DFT results

CaRh2 (Fd-3m), at 2.5 GPa by DFT (PBE) (remark: without LO-TO splitting) => highest phonon wavenumber at q = 0 (without LO–TO splitting) 263 1/cm
cubic LaIrSi (#198) by r2SCAN meta-GGA => crystallographic density Dx 9.05 g/cc, energy relative to competing phases -73 meV per atom, E_coh per atom 6.34 eV per atom, Fermi-level density of states 0.31 per eV per atom